Calculations on Mg₂ZnSnF₈ (magnesium zinc tin fluoride) (space group #65) with r²SCAN yield a stiffness matrix element C11 of 184 GPa, a stiffness matrix element C12 of 26.1 GPa, a stiffness matrix element C13 of 89.9 GPa, a stiffness matrix element C22 of 168 GPa, a stiffness matrix element C23 of 44.4 GPa and a stiffness matrix element C33 of 160 GPa. Calculations on BaIrSbO₆ (space group #149) with r2SCAN and HSE06 yield a stiffness matrix element C11 of 202 GPa, a stiffness matrix element C12 of 110 GPa, a stiffness matrix element C13 of 53.9 GPa, a stiffness matrix element C33 of 103 GPa, a stiffness matrix element C44 of 32.7 GPa and a stiffness matrix element C15 of 15.1 GPa. Calculations on La₆Cu₆O₁₇ (lanthanum copper oxide) (space group #12) with r²SCAN yield a stiffness matrix element C46 of 2.1 GPa. With r²SCAN, we obtain for ordered Mg₃In₀.₇₅Ga₀.₂₅ (space group #123) a stiffness matrix element C11 of 72.5 GPa, a stiffness matrix element C12 of 31.8 GPa, a stiffness matrix element C13 of 31.4 GPa, a stiffness matrix element C33 of 72.5 GPa, a stiffness matrix element C44 of 24.2 GPa and a stiffness matrix element C66 of 24.8 GPa. Calculations on the Hf-Ti-Ni compound HfTiNi (space group #63) with r²SCAN yield a stiffness matrix element C11 of 203 GPa, a stiffness matrix element C12 of 119 GPa, a stiffness matrix element C13 of 122 GPa, a stiffness matrix element C22 of 170 GPa, a stiffness matrix element C23 of 115 GPa and a stiffness matrix element C33 of 207 GPa. With r²SCAN, we obtain for the Nb-Cu-Au-Zn compound NbCuAuZn (space group #99) a stiffness matrix element C11 of 184 GPa, a stiffness matrix element C12 of 151 GPa, a stiffness matrix element C13 of 140 GPa, a stiffness matrix element C33 of 189 GPa, a stiffness matrix element C44 of 86.0 GPa and a stiffness matrix element C66 of 52.0 GPa. Calculations on the Sc-Zr-Ni compound ScZr₃Ni₂ (space group #26) with r²SCAN yield a stiffness matrix element C11 of 155 GPa, a stiffness matrix element C12 of 76.1 GPa, a stiffness matrix element C13 of 78.0 GPa, a stiffness matrix element C22 of 149 GPa, a stiffness matrix element C23 of 72.6 GPa and a stiffness matrix element C33 of 160 GPa. Calculations on Sr3Ru4Sn4 (space group I-43m) with r²SCAN yield a stiffness matrix element C11 of 137 GPa, a stiffness matrix element C12 of 66.0 GPa and a stiffness matrix element C44 of 41.6 GPa. With r²SCAN, we obtain for Pt2PdAl (space group Fmmm) a stiffness matrix element C44 of 74.2 GPa, a stiffness matrix element C55 of 95.8 GPa and a stiffness matrix element C66 of 103 GPa. Calculations on calcium metagermanate (space group #15) with r²SCAN yield a stiffness matrix element C44 of 52.6 GPa, a stiffness matrix element C55 of 35.1 GPa, a stiffness matrix element C66 of 56.7 GPa, a stiffness matrix element C15 of 13.5 GPa, a stiffness matrix element C25 of -10.4 GPa and a stiffness matrix element C35 of 24.5 GPa. With r²SCAN, we obtain for Hf₂TiNiRh₂Al₃ (space group #38) a stiffness matrix element C44 of 73.1 GPa, a stiffness matrix element C55 of 96.1 GPa and a stiffness matrix element C66 of 101 GPa. With r²SCAN, we obtain for Mn(N₂H₄)(SO₄) (space group #56) a stiffness matrix element C11 of 50.2 GPa, a stiffness matrix element C12 of 20.2 GPa, a stiffness matrix element C13 of 29.5 GPa, a stiffness matrix element C22 of 69.9 GPa, a stiffness matrix element C23 of 24.4 GPa and a stiffness matrix element C33 of 82.2 GPa. Calculations on dicalcium silicate (space group #11) with r²SCAN yield a stiffness matrix element C46 of -6.2 GPa. With r²SCAN, we obtain for ZrRuSi (zirconium ruthenium silicide) (space group #62) a stiffness matrix element C11 of 296 GPa, a stiffness matrix element C12 of 107 GPa, a stiffness matrix element C13 of 154 GPa, a stiffness matrix element C22 of 290 GPa, a stiffness matrix element C23 of 178 GPa and a stiffness matrix element C33 of 278 GPa. With r²SCAN, we obtain for MgTi₃N (magnesium titanium nitride) (space group #63) a stiffness matrix element C11 of 286 GPa, a stiffness matrix element C12 of 47.2 GPa, a stiffness matrix element C13 of 72.3 GPa, a stiffness matrix element C22 of 110 GPa, a stiffness matrix element C23 of 88.2 GPa and a stiffness matrix element C33 of 214 GPa. With r²SCAN, we obtain for the Ta-Ru-Ir-Pt compound TaRuIrPt (space group #47) a stiffness matrix element C44 of 228 GPa, a stiffness matrix element C55 of 242 GPa and a stiffness matrix element C66 of 253 GPa. Calculations on the Ti-Co-Zn compound Ti₃Co₂Zn (space group #123) with r²SCAN yield a stiffness matrix element C11 of 238 GPa, a stiffness matrix element C12 of 96.3 GPa, a stiffness matrix element C13 of 110 GPa, a stiffness matrix element C33 of 204 GPa, a stiffness matrix element C44 of 96.8 GPa and a stiffness matrix element C66 of 87.9 GPa. Calculations on SrAg6Al4 (space group P-6m2) with r²SCAN yield a stiffness matrix element C11 of 119 GPa, a stiffness matrix element C12 of 78.1 GPa, a stiffness matrix element C13 of 49.9 GPa, a stiffness matrix element C33 of 129 GPa and a stiffness matrix element C44 of 28.2 GPa. With r²SCAN, we obtain for the Cr-Fe compound Cr₂Fe (space group #69) (remark: elastically unstable) a stiffness matrix element C11 of 259 GPa, a stiffness matrix element C12 of 34.9 GPa, a stiffness matrix element C13 of 58.2 GPa, a stiffness matrix element C22 of 198 GPa, a stiffness matrix element C23 of -13.1 GPa and a stiffness matrix element C33 of 214 GPa. Calculations on TaRhIrGa (space group I-4m2) with r²SCAN yield a stiffness matrix element C11 of 332 GPa, a stiffness matrix element C12 of 240 GPa, a stiffness matrix element C13 of 193 GPa, a stiffness matrix element C33 of 435 GPa, a stiffness matrix element C44 of 85.7 GPa and a stiffness matrix element C66 of 189 GPa. Calculations on Nd₂(XeF₂)₅(AsF₆)₆ (space group #12) with r2SCAN+rVV10 yield a stiffness matrix element C44 of 4.3 GPa, a stiffness matrix element C55 of 11.1 GPa, a stiffness matrix element C66 of 4.7 GPa, a stiffness matrix element C15 of -4.4 GPa, a stiffness matrix element C25 of 0.1 GPa and a stiffness matrix element C35 of -1.5 GPa. Calculations on Ba₅Sb₂OSe (space group #123) with r2SCAN+rVV10 yield a stiffness matrix element C11 of 74.3 GPa, a stiffness matrix element C12 of 20.7 GPa, a stiffness matrix element C13 of 20.5 GPa, a stiffness matrix element C33 of 72.7 GPa, a stiffness matrix element C44 of 18.1 GPa and a stiffness matrix element C66 of 24.1 GPa. With r²SCAN, we obtain for the Y-Al-Sn compound Y₂Al₃Sn₄ (space group #64) a stiffness matrix element C11 of 99.0 GPa, a stiffness matrix element C12 of 33.0 GPa, a stiffness matrix element C13 of 54.1 GPa, a stiffness matrix element C22 of 129 GPa, a stiffness matrix element C23 of 51.9 GPa and a stiffness matrix element C33 of 92.8 GPa. Calculations on C3H4KN3OS3 (space group P-1) with r2SCAN+rVV10 yield a stiffness matrix element C11 of 20.4 GPa, a stiffness matrix element C12 of 13.1 GPa, a stiffness matrix element C13 of 11.8 GPa, a stiffness matrix element C22 of 51.3 GPa, a stiffness matrix element C23 of 13.1 GPa and a stiffness matrix element C33 of 36.6 GPa. With r²SCAN, we obtain for sodium ditellurite (space group #15) a stiffness matrix element C46 of 0.2 GPa. With r²SCAN, we obtain for FePd₅Te (iron palladium telluride) (space group #123) a stiffness matrix element C11 of 190 GPa, a stiffness matrix element C12 of 113 GPa, a stiffness matrix element C13 of 129 GPa, a stiffness matrix element C33 of 190 GPa, a stiffness matrix element C44 of 67.6 GPa and a stiffness matrix element C66 of 60.7 GPa. Calculations on Sr₆CaZr(BO₃)₆ (space group #148) with r²SCAN yield a stiffness matrix element C15 of 9.0 GPa. Calculations on C₁₈H₂₀Cl₆N₂Si₂ (space group #2) with r2SCAN+rVV10 yield a stiffness matrix element C45 of -2.9 GPa, a stiffness matrix element C46 of -0.9 GPa and a stiffness matrix element C56 of -1.7 GPa. With r2SCAN+rVV10, we obtain for H (space group P63/mmc) a stiffness matrix element C11 of 1.6 GPa, a stiffness matrix element C12 of 0.0 GPa, a stiffness matrix element C13 of 0.0 GPa, a stiffness matrix element C33 of 2.3 GPa and a stiffness matrix element C44 of 0.7 GPa. With r²SCAN, we obtain for Na₂SnTeO₆ (space group #14) a stiffness matrix element C11 of 246 GPa, a stiffness matrix element C12 of 103 GPa, a stiffness matrix element C13 of 56.3 GPa, a stiffness matrix element C22 of 277 GPa, a stiffness matrix element C23 of 71.6 GPa and a stiffness matrix element C33 of 300 GPa. Calculations on Y4Ag (space group I4/mmm) with r²SCAN yield a stiffness matrix element C11 of 84.8 GPa, a stiffness matrix element C12 of 20.2 GPa, a stiffness matrix element C13 of 35.6 GPa, a stiffness matrix element C33 of 63.5 GPa, a stiffness matrix element C44 of 36.2 GPa and a stiffness matrix element C66 of 20.2 GPa. With r²SCAN, we obtain for the Hf-Zn-Ga compound HfZn₃Ga₃ (space group #166) a stiffness matrix element C11 of 188 GPa, a stiffness matrix element C12 of 59.6 GPa, a stiffness matrix element C13 of 37.9 GPa, a stiffness matrix element C33 of 155 GPa, a stiffness matrix element C44 of 38.4 GPa and a stiffness matrix element C14 of 11.3 GPa.